First-principles data

Ir2VTe2 [Pnma, No. 62] by r2SCAN+rVV10 -> unit cell volume 819.6 Å³, number of atoms in the cell 40
Zr3Ti2Si3 [P6_3/mcm, No. 193] by PBE -> unit cell volume 281.2 Å³, number of atoms in the cell 16, volume per atom 17.58 Å³
ZnMn2Cl6 [P4_2/mnm, No. 136] by r2SCAN+U -> unit cell volume (Z = 2) 401.2 Å³, volume per atom 22.29 Å³
Pd6Au2Mg3Cd [I4mm, No. 107] by r2SCAN+rVV10 -> unit cell volume 381.0 Å³, number of atoms in the cell 24
SnGe4Se6 [C2/m] by r²SCAN -> unit cell volume 542.2 Å³, number of formula units Z 2
K3BP2 [I4/mmm] by r2SCAN+rVV10 -> unit cell volume 319.4 Å³, number of atoms in the cell 12
YZrLi2 [Fm-3m, No. 225] by r2SCAN+D3(BJ)-ATM -> unit cell volume 350.9 Å³, number of formula units Z 4
Ba2RuTaO6 [P4/mmm, No. 123] by PBEsol -> unit cell volume (10 atoms) 131.2 Å³
kyanite (Al2SiO5) [P-1, No. 2] by PET-OMat-S+D3(BJ) (machine-learned potential) -> unit cell volume 296.9 Å³, number of atoms in the cell 32, volume per atom 9.279 Å³
Mg6HgSe3Te4 [R3m] by HSE06 -> unit cell volume (hexagonal axes) 1292 Å³, number of atoms in the cell 42
TiTa4Mo [C2/m, No. 12] by r²SCAN -> unit cell volume 208.9 Å³, number of formula units Z 2
Sc4MgZnGa2 [R-3m, No. 166] by r²SCAN -> unit cell volume (hexagonal axes) 463.4 Å³, number of formula units Z 3, volume per atom 19.31 Å³
ScV3ZnO8 [Cc, No. 9] by PBE+U -> unit cell volume 595.9 Å³, number of formula units Z 4
SnGe2O6 [C2, No. 5] by vdW-DF -> unit cell volume 280.7 Å³, number of atoms in the cell 18
Ni3Sn4 [C2/m, No. 12] by PBEsol -> unit cell volume (Z = 2) 244.6 Å³
MgHgO2 [C2/c] by SevenNet-0 (machine-learned potential) -> unit cell volume 216.7 Å³, number of formula units Z 4